Computed values

compound	space group	case	method	static relative permittivity supplied to AMSET	ħω_po [meV]
Mg3HgTe4	I-42m, No. 121	temperature: 600, bands: hse06, carriers: electrons, doping: 19	phonons at Γ and the response to a field (r2SCAN+rVV10)	9.7	17
CuAu3O6	P1	temperature: 900, bands: hse06, carriers: electrons, doping: 19	phonons at Γ and the response to a field (r2SCAN)	10.8	64
Cu2ZnGeTeS3	Cm, No. 8	-	phonons at Γ and the response to a field (r2SCAN+rVV10)	12.0	33